Computed values

compound & symmetry & system & theory & cubic forces at classical thermal displacements percent of harmonic & four phonon percent of heat carrying phonons scattering & tunnelling percent of conductivity \\
\hline
Ca2FeSbO6 & P21/c & at 300 K & r2SCAN+U & 14 & 9 & 9 \\
LiGe2N3 & Cmc21, #36 & at 300 K & DFT-r2SCAN & 14 & 2 & 0.00 \\
natalyite (NaVSi2O6) & - & at 600 K & r2SCAN+U & 19 & 17 & 20 \\
Lu6WO12 (lutetium tungsten oxide) & R-3, #148 & at 600 K & DFT-r2SCAN & 21 & 22 & 31 \\